First-principles data

AlBa2Si3 (Imm2, orthorhombic) by PET-OMat-S (machine-learned potential) => cell volume 317.8 Å³, number of formula units Z 2
AlBN2 (P3m1, trigonal) by WC => cell volume (Z = 1) 33.03 Å³
SnGe (P63/mmc, hexagonal) by PET-OMAD-S (machine-learned potential) => cell volume 94.33 Å³, number of atoms in the cell 4, volume per atom 23.58 Å³
Mo5Nb3 (P4mm, tetragonal) by GGA-PBEsol => cell volume 128.6 Å³, number of atoms in the cell 8
K2B3H11 (Cm) by GGA-PBE => cell volume (Z = 2) 386.2 Å³
Al4Rh3Cu (Pmmm, orthorhombic) by TM => cell volume (Z = 1) 104.9 Å³
Ni6PdPt2Co3 (Pmm2, orthorhombic) by SevenNet-l3i5 (machine-learned potential) => cell volume 146.2 Å³, number of atoms in the cell 12
RhPd3La4 (Cm, monoclinic) by MACE-MPA-0 (machine-learned potential) => cell volume (16 atoms) 407.7 Å³, volume per atom 25.48 Å³
MgBaRb2P2O8 (P-3m1, trigonal) by SevenNet-0+D3(BJ) (machine-learned potential) => cell volume (Z = 1) 196.7 Å³, volume per atom 14.05 Å³
Sr3Ge2B6O16 (P-1, triclinic) by r²SCAN => cell volume (27 atoms) 295.4 Å³, volume per atom 10.94 Å³
CaCdTe2 (P4/mmm, tetragonal) by vdW-DF3-opt1 => cell volume (Z = 1) 117.7 Å³, volume per atom 29.41 Å³
zinc-blende GaN (F-43m) by GGA-PBEsol => cell volume 90.90 Å³, number of atoms in the cell 8
Hg3SeTe2 (I-4m2, tetragonal) by r²SCAN => cell volume 401.5 Å³, number of atoms in the cell 12
GaBAl6N8 (F-43m) by PET-OMat-S (machine-learned potential) => cell volume 652.9 Å³, number of atoms in the cell 64, volume per atom 10.20 Å³
Sn2PbAu2In (R3m, rhombohedral) by LDA => cell volume (hexagonal axes, 18 atoms) 443.7 Å³
AuCsSiP2 (Cmme, orthorhombic) by r²SCAN => cell volume 543.2 Å³, number of atoms in the cell 20, volume per atom 27.16 Å³